* Bi2S3 (Pccn): revTPSS hole effective mass m_h* harmonically averaged over directions 0.507 mₑ
* Nb2O5 (P-1), at a pressure of 16 GPa: rev-vdW-DF2 hole effective mass m_h* harmonically averaged over directions 1.025 mₑ
* AuS2Br (C2221): r2SCAN+D3(BJ) (remark: doubtful) hole effective mass m_h* harmonically averaged over directions 1.008 mₑ
* CdBH5 (C2/c), under biaxial strain of -1.5% in the (001) plane, other dimensions fixed: PBEsol hole effective mass m_h* harmonically averaged over directions 0.762 mₑ, energy relative to the unstrained structure 1.158 meV atom⁻¹, mean in-plane normal stress in the tension-positive convention -0.715 GPa